{"compound": "KPbBr3", "space_group": "Cmcm", "method": "r2SCAN+rVV10", "cell volume [Å³]": 677.6, "number of formula units Z": 4}
{"compound": "PdCo3Au3In5", "space_group": "P3m1", "method": "PET-OMat-S (machine-learned potential)", "unit cell volume [Å³]": 236.5, "number of atoms in the cell": 12, "volume per atom [Å³]": 19.71}
{"compound": "Ag6TeO12", "space_group": "R-3", "method": "r2SCAN", "volume of the conventional unit cell (hexagonal axes) [Å³]": 700.5, "number of atoms in the cell": 57}
{"compound": "Cu14AgGa", "space_group": "Amm2", "method": "r2SCAN", "volume of the unit cell (Z = 2) [Å³]": 384.6}